{"compound": "C14H19N2O2", "space_group": "Cc, #9", "method": "r²SCAN+rVV10", "hole effective mass along [001] [mₑ]": 15}
{"compound": "ordered Mg0.25Cd0.5Zn0.25Te0.25S0.75", "space_group": "Cm, #8", "method": "PET-OMAD-S (machine-learned potential)", "GH [GPa]": 18.23, "Young's modulus (Voigt–Reuss–Hill average) [GPa]": 49.28, "highest zone-center phonon frequency of the computed cell [cm^-1]": 324.2, "ΔE_mix vs. P-42m MgCd2ZnTe4 and P-42m MgCd2ZnS4 [meV/atom]": 34.42, "ν_VRH": 0.352, "longitudinal acoustic velocity (polycrystalline average) [km s⁻¹]": 4.210}
{"compound": "Al2SiS", "space_group": "I-42d, #122", "method": "r²SCAN", "electron Fröhlich parameter αe": 0.321, "electron polaron stabilization energy [meV]": 16, "polaron effective mass m*p (electron) [mₑ]": 0.41, "hole Fröhlich parameter αh": 0.426, "hole polaron binding energy [meV]": 21, "hole polaron effective mass [mₑ]": 0.68}
{"compound": "Rb2PH", "space_group": "Pnma", "method": "r²SCAN+rVV10", "formation energy [eV per atom]": -0.44}